With MACE-MPA-0 (machine-learned potential), we obtain for CoNb [P$\bar{6}$m2, no. 187] a volume of the conventional unit cell of 29.63 Å³ and a number of atoms in the cell of 2.
Calculations on Al$_6$PAs$_2$Sb$_3$ [Cm, no. 8] with r2SCAN yield a volume of the conventional unit cell of 613.5 Å³ and a number of formula units Z of 2.
Calculations on ZB indium phosphide with PBEsol yield a volume of the conventional unit cell of 202.6 Å³, a number of atoms in the cell of 8 and a volume per atom of 25.33 Å³.
Calculations on CoIr$_2$W [Amm2, no. 38] with MACE-MPA-0 (machine-learned potential) yield a volume of the conventional unit cell of 221.2 Å³ and a number of formula units Z of 4.
With r2SCAN, we obtain for HfBaTe$_2$ [Cmcm, no. 63] a volume of the conventional unit cell (32 atoms) of 1137 Å³.
With r2SCAN, we obtain for TiCuSe$_2$ [P3m1, no. 156] a volume of the conventional unit cell of 78.60 Å³ and a number of formula units Z of 1.
Calculations on AuPd [R$\bar{3}$m, no. 166] with PET-OMAD-S (machine-learned potential) yield a volume of the conventional unit cell (hexagonal axes, Z = 3) of 94.16 Å³ and a volume per atom of 15.69 Å³.
With r2SCAN, we obtain for lithium tungstate [P2$_1$/c, no. 14] a volume of the conventional unit cell of 292.0 Å³, a number of atoms in the cell of 28 and a volume per atom of 10.43 Å³.
Calculations on IrCuSi2 [Pmc21] with r2SCAN yield a volume of the conventional unit cell of 110.5 Å³, a number of atoms in the cell of 8 and a volume per atom of 13.81 Å³.
Calculations on zirconium diselenide [P6$_3$/mmc, no. 194] with GFN1-xTB (tight binding) (remark: doubtful: it relaxed to a cell whose proportions differ from the given one's by over 8%) yield a volume of the conventional unit cell of 143.4 Å³ and a number of formula units Z of 2.
With r2SCAN, we obtain for Ti$_5$ZrN$_6$ [C2/m, no. 12] a volume of the conventional unit cell of 238.8 Å³, a number of atoms in the cell of 24 and a volume per atom of 9.950 Å³.
With r2SCAN+rVV10, we obtain for Zr$_4$HfSc$_7$Ca$_4$AsS$_{23}$ [P1, no. 1] a volume of the conventional unit cell (Z = 1) of 932.0 Å³ and a volume per atom of 23.30 Å³.
With r2SCAN, we obtain for YScOsO6 [P-31c] a volume of the conventional unit cell (18 atoms) of 228.2 Å³.
With r2SCAN, we obtain for Al$_3$Si [Pm$\bar{3}$m, no. 221] a volume of the conventional unit cell of 61.28 Å³ and a number of atoms in the cell of 4.
Calculations on Ti$_2$GeSi$_3$ [C2, no. 5] with PBEsol yield a volume of the conventional unit cell of 170.4 Å³ and a number of formula units Z of 2.
Calculations on PbCsCl$_2$Br [P4/mbm, no. 127] with PBEsol yield a volume of the conventional unit cell of 355.9 Å³ and a number of formula units Z of 2.
Calculations on Pd$_3$TiSi$_5$ [Imm2, no. 44] with MACE-MPA-0 (machine-learned potential) yield a volume of the conventional unit cell (18 atoms) of 298.1 Å³.
Calculations on Cu$_2$Y$_3$ [Cmmm, no. 65] with r2SCAN yield a volume of the conventional unit cell (Z = 2) of 241.8 Å³ and a volume per atom of 24.18 Å³.
Calculations on C$_{15}$H$_{19}$NO$_4$S [P2$_1$, no. 4] with r2SCAN+rVV10 yield a volume of the conventional unit cell (80 atoms) of 716.8 Å³ and a volume per atom of 8.960 Å³.
Calculations on SiGe [P-3m1] with PET-OMAD-S (machine-learned potential) yield a volume of the conventional unit cell of 84.99 Å³ and a number of formula units Z of 2.
With r2SCAN+rVV10, we obtain for Zn$_3$Sn$_3$Te$_5$Se [Cm, no. 8] a volume of the conventional unit cell (Z = 2) of 757.6 Å³.
With PET-MAD-S 1.6 (machine-learned potential), we obtain for Al$_2$BeTe$_3$Se [P1, no. 1] a volume of the conventional unit cell of 192.1 Å³ and a number of atoms in the cell of 7.
With r2SCAN+rVV10, we obtain for Mg$_{11}$Al$_2$O$_2$(NH)$_2$(CN$_2$)$_9$Cl$_2$ [P$\bar{3}$m1, no. 164] a volume of the conventional unit cell of 534.2 Å³ and a number of atoms in the cell of 48.
With PBEsol, we obtain for La$_2$CF [P$\bar{3}$m1, no. 164] a volume of the conventional unit cell of 171.0 Å³ and a number of atoms in the cell of 8.
With MACE-MPA-0 (machine-learned potential), we obtain for In$_4$CaSrO$_8$ [F$\bar{4}$3m, no. 216] a volume of the conventional unit cell of 860.7 Å³, a number of formula units Z of 4 and a volume per atom of 15.37 Å³.
Calculations on GdFrPo$_2$ [R$\bar{3}$m, no. 166] with r2SCAN+rVV10 yield a volume of the conventional unit cell (hexagonal axes) of 515.9 Å³ and a number of formula units Z of 3.
Calculations on ordered ZrPdCuGa$_{0.5}$In$_{0.5}$ [P$\bar{4}$m2, no. 115] with SevenNet-l3i5 (machine-learned potential) yield a volume of the conventional unit cell (8 atoms) of 134.1 Å³.
Calculations on Ga$_4$Rh$_3$Mn [P4/mmm, no. 123] with r2SCAN yield a volume of the conventional unit cell (8 atoms) of 109.4 Å³ and a volume per atom of 13.67 Å³.
Calculations on La5Ga2 [C2/c] with PBEsol yield a volume of the conventional unit cell of 808.0 Å³ and a number of formula units Z of 4.
Calculations on MoYN$_3$ [C2/c, no. 15] with PBEsol yield a volume of the conventional unit cell of 577.5 Å³, a number of atoms in the cell of 40 and a volume per atom of 14.44 Å³.
With r2SCAN+rVV10, we obtain for Sn$_2$HgBr$_6$ [C2/m, no. 12] a volume of the conventional unit cell of 532.3 Å³, a number of formula units Z of 2 and a volume per atom of 29.57 Å³.
Calculations on LaGeSi [I41md] with r2SCAN yield a volume of the conventional unit cell (Z = 4) of 276.0 Å³.